Calculated properties

Within PET-OMat-S (machine-learned potential), MnNi7 [R-3m, rhombohedral] is found to have a cell volume (hexagonal axes, 24 atoms) of 265.0 Å³.